First-principles data

[self-consistent phonons (a learned potential corrected by r2SCAN+rVV10, on DFT's structure as the potential relaxed it when warm)] GaO (Imm2, no. 44): anharmonicity measure σ^A at 600 K without zero-point motion (SCPH, r2SCAN-corrected potential) = 0.28, static frequency of the softest cell-doubling mode at 600 K (SCPH, r2SCAN-corrected potential) = 18 1/cm, static frequency of the lowest Γ-point optical phonon at 600 K from SCPH with an r2SCAN-corrected potential = 144 1/cm, static ω of the lowest optical phonon at Γ (if polar, T = 600 K, SCPH, r²SCAN-corrected ML potential) = 144 1/cm, minimum static SCPH frequency in the supercell at 600 K with a machine-learned potential corrected to r2SCAN = 18 1/cm, vibrational entropy at 600 K from SCPH with an r2SCAN-corrected machine-learning potential = 71.8 J/(mol K)